First-principles data

| formula | symmetry | method | remark | result |
|---|---|---|---|---|
| CuScTe2 | C2/m | r²SCAN + spin-orbit coupling | The undoped crystal's own electrons and holes change the coefficient by 10 μV/K or more up to 10¹⁸ per cm³ at 300 K, up to 10¹⁹ at 600 K and up to 10²⁰ at 900 K, and the second set's often at heavier doping and lower temperature too. Those values hang on the gap, and on giving electrons and holes the same relaxation time. r2SCAN usually makes a gap too narrow. HSE06 gives these bands a gap of 0.48 eV | Seebeck coefficient α at room temperature without doping 59 uV/K; Seebeck coefficient α at 600 K without doping 53 uV/K; Seebeck coefficient α at 900 K without doping 50 uV/K |
| La2CrNi3As4 | P-4m2, tetragonal | r²SCAN | - | intraband plasma frequency 3.06 eV; √⟨v_F²⟩ 3.94 ×10⁵ m/s; product of resistivity and mean free path 23.3 ×10⁻¹⁶ Ω m²; lowest free-carrier plasma energy 2.20 eV; maximum plasma frequency 3.41 eV; resistivity–mean free path product along the best axis 18.5 ×10⁻¹⁶ Ω m² |
| Ca3Au4Al7 | C2/m | r²SCAN | - | number of electrons in occupied 5d states per Au atom 9.6; mean energy of the filled gold 5d states measured from the Fermi level -5.65 eV; number of electrons in occupied 3p states per Al atom 2.5; mean energy of the filled aluminum 3p states measured from the Fermi level -3.30 eV |
| Ba2HfTcO6 | Fm-3m | HSE06 | - | theoretical min. direct gap 2.62 eV |